DFT results

NbSn5 (Pmma) / DFT (r2SCAN) / hull distance: 146 meV atom⁻¹ / E_coh: 3.70 eV atom⁻¹ / total DOS at the Fermi energy: 0.45 per eV per atom / band-structure Sommerfeld coefficient γ_band: 6.36 mJ/(mol K²) / crystallographic density Dx: 7.67 g cm⁻³ / E_form (SOC): 0.090 eV atom⁻¹
La2Rh2Ga (C2/c) / DFT (r2SCAN) / hull distance: 2 meV atom⁻¹ / E_coh: 5.17 eV atom⁻¹ / total DOS at the Fermi energy: 0.45 per eV per atom / band-structure Sommerfeld coefficient γ_band: 5.30 mJ/(mol K²) / crystallographic density Dx: 8.34 g cm⁻³
Ba3Pt2 (R-3m) / r²SCAN+rVV10 / hull distance: 47 meV atom⁻¹ / E_coh: 4.48 eV atom⁻¹ / total DOS at the Fermi energy: 0.35 per eV per atom / band-structure Sommerfeld coefficient γ_band: 4.15 mJ/(mol K²) / crystallographic density Dx: 6.70 g cm⁻³ / E_form (SOC): -0.627 eV atom⁻¹
La3Ag2Ga (P-3m1) / DFT (r2SCAN) / hull distance: 19 meV atom⁻¹ / E_coh: 3.78 eV atom⁻¹ / total DOS at the Fermi energy: 0.88 per eV per atom / band-structure Sommerfeld coefficient γ_band: 12.42 mJ/(mol K²) / crystallographic density Dx: 7.05 g cm⁻³
Mg4In5Bi2 (P-1) / DFT (r2SCAN) / hull distance: 120 meV atom⁻¹ / E_coh: 2.19 eV atom⁻¹ / total DOS at the Fermi energy: 0.38 per eV per atom / band-structure Sommerfeld coefficient γ_band: 9.9 mJ/(mol K²) / crystallographic density Dx: 6.34 g cm⁻³ / E_form (SOC): -0.057 eV atom⁻¹
Ca2Ag2BiSb (Pm) / r²SCAN+rVV10 / hull distance: 51 meV atom⁻¹ / E_coh: 3.36 eV atom⁻¹ / total DOS at the Fermi energy: 0.003 per eV per atom / band-structure Sommerfeld coefficient γ_band: 0.048 mJ/(mol K²) / crystallographic density Dx: 6.56 g cm⁻³ / E_form (SOC): -0.664 eV atom⁻¹
La2FeGa3 (P6_3/mmc) / DFT (r2SCAN) / hull distance: 172 meV atom⁻¹ / E_coh: 3.98 eV atom⁻¹ / total DOS at the Fermi energy: 0.44 per eV per atom / band-structure Sommerfeld coefficient γ_band: 6.18 mJ/(mol K²) / crystallographic density Dx: 7.17 g cm⁻³
ScZr2NiCu2Al3 (Amm2) / DFT (r2SCAN) / hull distance: 4 meV atom⁻¹ / E_coh: 4.85 eV atom⁻¹ / total DOS at the Fermi energy: 0.58 per eV per atom / band-structure Sommerfeld coefficient γ_band: 12.42 mJ/(mol K²) / crystallographic density Dx: 5.60 g cm⁻³
Mn2CoNi9 (P4/mmm) / DFT (r2SCAN) / hull distance: 3 meV atom⁻¹ / E_coh: 4.56 eV atom⁻¹ / total DOS at the Fermi energy: 0.71 per eV per atom / band-structure Sommerfeld coefficient γ_band: 20.2 mJ/(mol K²) / crystallographic density Dx: 8.76 g cm⁻³
UHf3Se8 (C2/m) / r²SCAN+rVV10 / hull distance: 43 meV atom⁻¹ / E_coh: 5.47 eV atom⁻¹ / total DOS at the Fermi energy: 0.26 per eV per atom / band-structure Sommerfeld coefficient γ_band: 7.2 mJ/(mol K²) / crystallographic density Dx: 7.18 g cm⁻³ / E_form (SOC): -1.497 eV atom⁻¹
Y6GeSb2Se3 (C2/m) / r²SCAN+rVV10 / hull distance: 31 meV atom⁻¹ / E_coh: 5.36 eV atom⁻¹ / total DOS at the Fermi energy: 0.29 per eV per atom / band-structure Sommerfeld coefficient γ_band: 8.3 mJ/(mol K²) / crystallographic density Dx: 5.77 g cm⁻³ / E_form (SOC): -1.712 eV atom⁻¹
Nb3VSe6 (P6_322) / DFT (r2SCAN) / hull distance: 0.0 meV atom⁻¹ / E_coh: 5.02 eV atom⁻¹ / total DOS at the Fermi energy: 0.07 per eV per atom / band-structure Sommerfeld coefficient γ_band: 1.7 mJ/(mol K²) / crystallographic density Dx: 6.56 g cm⁻³
Sr2Ru2GeN (Immm) / DFT (r2SCAN) / hull distance: 39 meV atom⁻¹ / E_coh: 4.65 eV atom⁻¹ / total DOS at the Fermi energy: 0.46 per eV per atom / band-structure Sommerfeld coefficient γ_band: 6.48 mJ/(mol K²) / crystallographic density Dx: 6.11 g cm⁻³
Sc4Pd3Zn (P4/mmm) / DFT (r2SCAN) / hull distance: 1 meV atom⁻¹ / E_coh: 4.52 eV atom⁻¹ / total DOS at the Fermi energy: 0.59 per eV per atom / band-structure Sommerfeld coefficient γ_band: 11.20 mJ/(mol K²) / crystallographic density Dx: 6.52 g cm⁻³
Ho3Cu4Ge4 (Immm) / DFT (r2SCAN) / hull distance: 0.0 meV atom⁻¹ / total DOS at the Fermi energy: 0.19 per eV per atom / band-structure Sommerfeld coefficient γ_band: 4.8 mJ/(mol K²) / crystallographic density Dx: 9.14 g cm⁻³
In3GaTe4 (I-42m) / r²SCAN+rVV10 / hull distance: 76 meV atom⁻¹ / E_coh: 2.98 eV atom⁻¹ / total DOS at the Fermi energy: 0.03 per eV per atom / band-structure Sommerfeld coefficient γ_band: 0.56 mJ/(mol K²) / crystallographic density Dx: 6.19 g cm⁻³ / E_form (SOC): -0.349 eV atom⁻¹
Cr3Ta8O24 (Pmm2) / r²SCAN+U / hull distance: 51 meV atom⁻¹ / total DOS at the Fermi energy: 0.04 per eV per atom / band-structure Sommerfeld coefficient γ_band: 3.1 mJ/(mol K²) / crystallographic density Dx: 8.13 g cm⁻³ / E_form (SOC): -2.964 eV atom⁻¹
Sn4SbTe7 (P-3m1) / r²SCAN+rVV10 / hull distance: 5 meV atom⁻¹ / E_coh: 3.07 eV atom⁻¹ / total DOS at the Fermi energy: 0.45 per eV per atom / band-structure Sommerfeld coefficient γ_band: 12.6 mJ/(mol K²) / crystallographic density Dx: 6.43 g cm⁻³ / E_form (SOC): -0.212 eV atom⁻¹
ZrTiZn4 (Pmmm) / DFT (r2SCAN) / hull distance: 66 meV atom⁻¹ / E_coh: 2.98 eV atom⁻¹ / total DOS at the Fermi energy: 0.64 per eV per atom / band-structure Sommerfeld coefficient γ_band: 9.00 mJ/(mol K²) / crystallographic density Dx: 6.93 g cm⁻³
La2Ru2Sn2C (C2/m) / DFT (r2SCAN) / hull distance: 0.0 meV atom⁻¹ / E_coh: 5.55 eV atom⁻¹ / total DOS at the Fermi energy: 0.54 per eV per atom / band-structure Sommerfeld coefficient γ_band: 8.82 mJ/(mol K²) / crystallographic density Dx: 7.80 g cm⁻³ / E_form (SOC): -0.607 eV atom⁻¹
PdAuV2S4 (P-3m1) / DFT (r2SCAN) / hull distance: 70 meV atom⁻¹ / E_coh: 4.41 eV atom⁻¹ / total DOS at the Fermi energy: 0.45 per eV per atom / band-structure Sommerfeld coefficient γ_band: 8.40 mJ/(mol K²) / crystallographic density Dx: 6.71 g cm⁻³ / E_form (SOC): -0.822 eV atom⁻¹
CaAuSi (C2/m) / DFT (r2SCAN) / hull distance: 45 meV atom⁻¹ / E_coh: 4.09 eV atom⁻¹ / total DOS at the Fermi energy: 0.34 per eV per atom / band-structure Sommerfeld coefficient γ_band: 2.40 mJ/(mol K²) / crystallographic density Dx: 7.24 g cm⁻³ / E_form (SOC): -0.718 eV atom⁻¹
Pd6GaGe (P4/mmm) / DFT (r2SCAN) / hull distance: 75 meV atom⁻¹ / E_coh: 4.31 eV atom⁻¹ / total DOS at the Fermi energy: 0.72 per eV per atom / band-structure Sommerfeld coefficient γ_band: 13.52 mJ/(mol K²) / crystallographic density Dx: 11.01 g cm⁻³
Ba4Cu3In (Pmm2) / DFT (r2SCAN) / hull distance: 101 meV atom⁻¹ / E_coh: 2.87 eV atom⁻¹ / total DOS at the Fermi energy: 0.96 per eV per atom / band-structure Sommerfeld coefficient γ_band: 18.00 mJ/(mol K²) / crystallographic density Dx: 5.17 g cm⁻³